Calculated properties

1. monoclinic LiMgTaO3 (Cm): r2SCAN+rVV10 M_tot per f.u. 0.00 μ_B